formula, symmetry, functional, ε_1 at 633 nm, imaginary dielectric function ε_2(633 nm)
Mg4Pd2Ga3, C2/m, DFT-r2SCAN, -14, 19
CaPd2Bi2, P21/m, DFT-r2SCAN, -2.3, 11
Y2Au3Al4Si2, Cmmm, DFT-r2SCAN, -4.0, 13
Nb2V2C3, C2/m, DFT-r2SCAN, 2.0, 24
La3Pt5Si, Imma, DFT-r2SCAN, 2.0, 19
La4BiTe3, R-3m, r2SCAN+rVV10, 4.4, 5.5
Ca2Os2Ge2C, C2/m, DFT-r2SCAN, 8.2, 9.3
Sc2RuSi2, C2/m, DFT-r2SCAN, 4.2, 17
IrPdGa2, P4/mmm, DFT-r2SCAN, 4.0, 16
Ca3Ga2GeSi, Imm2, DFT-r2SCAN, 13, 12
Rh7Bi, Fm-3m, DFT-r2SCAN, -20, 34
Ag2CuSiSe4, I-4, DFT-r2SCAN, 4.3, 0.77
PtCu2Au5, Pbam, DFT-r2SCAN, -10, 14
Sc4NiRh2Pd, R-3m, DFT-r2SCAN, -4.5, 8.7
BaAgAl, C2/m, DFT-r2SCAN, -1.2, 16
WMo2, Fmmm, DFT-r2SCAN, 4.4, 31
Ta2RhSi2, C2/m, DFT-r2SCAN, 6.1, 22
Ti4MoCo5, P4/mmm, DFT-r2SCAN, 12, 23
YCu2Sb2O4S2, I4/mmm, r2SCAN+rVV10, 7.7, 2.6
NiPt, P-6m2, DFT-r2SCAN, -20, 26
Ga3Ge, P4/mmm, DFT-r2SCAN, -49, 19
CuPdSe2, Pmna, DFT-r2SCAN, 2.8, 13
Y2Rh2Si3, Cmcm, DFT-r2SCAN, -2.1, 16
Sc4Pd2ZnAl, R-3m, DFT-r2SCAN, 0.16, 8.7